When AlZn2AgTe4 (No. 121) is calculated with r²SCAN+rVV10 and r²SCAN (remark: signs depend on the cell's orientation), the piezoelectric stress coefficient e14 is -0.02 C m⁻² and the piezoelectric stress coefficient e36 is 0.04 C m⁻².